Calculated properties

When HfPtSi (F-43m, no. 216) is calculated with PBE, the unit cell volume (Z = 4) is 226.6 Å³.
When PbSrPBr (R3m, no. 160) is calculated with PET-OMat-S (machine-learned potential), the cell volume (hexagonal axes) is 390.8 Å³, the number of atoms in the cell is 12 and the volume per atom is 32.57 Å³.
We ran r2SCAN on La5Pb3As (P6_3/mcm, no. 193) and found that its volume of the unit cell (18 atoms) is 601.7 Å³ and its volume per atom is 33.43 Å³.
We ran PBE+U on RbNa2FeO3 (Pnma, no. 62) and found that its unit cell volume is 446.9 Å³, its number of formula units Z is 4 and its volume per atom is 15.96 Å³.